LDA run on Hf2ZrCrN4 (space group Pmmm, #47) (remark: another spin order may be lower) finished: total magnetic moment = 2.34 μB/formula unit
HSE06 run on AgIn2AsS2 (space group I-4m2, #119) finished: total magnetic moment = 0.00 μB/formula unit
GGA-PBE run on orthorhombic chromium(III) vanadate (remark: other calculations of this phase find no net moment) finished: total magnetic moment = 3.0 μB/formula unit
r²SCAN run on HfSi (space group Cmcm) finished: total magnetic moment = 0.00 μB/formula unit